r2SCAN gives Al2RhFe [P4/mmm] an average Bader volume of Fe of 16.9 Å^3, an average Bader volume of Rh of 22.7 Å^3 and an average Bader volume of Al of 6.0 Å^3.
r2SCAN predicts that Co2Ni5Pd4 [C2/m] has an average Bader volume of Co of 10.7 Å^3, an average Bader volume of Ni of 10.9 Å^3 and an average Bader volume of Pd of 14.9 Å^3.
r2SCAN gives Sr4Cu2O7 [P21/c] an average Bader volume of Sr of 16.3 Å^3, an average Bader volume of Cu of 9.4 Å^3 and an average Bader volume of O of 13.7 Å^3.
r2SCAN gives GaCo3La3 [Cmcm] an average Bader volume of La of 24.6 Å^3, an average Bader volume of Co of 19.2 Å^3 and an average Bader volume of Ga of 21.6 Å^3.
r²SCAN+rVV10 predicts that Y6Te3Se2 [R-3m] has an average Bader volume of Y of 20.6 Å^3, an average Bader volume of Te of 39.2 Å^3 and an average Bader volume of Se of 32.4 Å^3.
r2SCAN gives TiCrAgS4 [P1] an average Bader volume of Ag of 21.8 Å^3, an average Bader volume of Cr of 9.5 Å^3, an average Bader volume of Ti of 8.8 Å^3 and an average Bader volume of S of 24.7 Å^3.
r2SCAN predicts that HgTl2F4 [Cmmm] has an average Bader volume of Tl of 29.9 Å^3, an average Bader volume of Hg of 18.9 Å^3 and an average Bader volume of F of 15.5 Å^3.
r2SCAN predicts that Au4Si [Im-3m] has an average Bader volume of Au of 21.7 Å^3 and an average Bader volume of Si of 10.1 Å^3.